First-principles data

At the r2SCAN with spin-orbit coupling level, germanium monoselenide (Cmcm, No. 63) shows an inversion energy by r2SCAN (negative if inverted) of -0.19 eV. According to r2SCAN with spin-orbit coupling, YAuPb (F-43m) has an inversion energy by r2SCAN (negative if inverted) of -0.43 eV.